rhombohedral Ca2NH (R-3m, No. 166) by PET-OMAD-S (machine-learned potential) → unit cell volume (hexagonal axes) 187.1 Å³, number of atoms in the cell 12
monoclinic LaPdSn2 (P21/m, No. 11) by r²SCAN → unit cell volume 202.9 Å³, number of formula units Z 2